Computed values

| Compound | Space group | Functional | Result |
|---|---|---|---|
| Sr$_4$AuZn$_3$ | Pmm2 | SevenNet-0 (machine-learned potential) | conventional cell volume (Z = 1) 252.7 Å³ |
| Pb$_2$Bi$_2$Te$_4$S | P$\bar{3}$m1 | r²SCAN+rVV10 | conventional cell volume (Z = 1) 295.2 Å³; volume per atom 32.80 Å³ |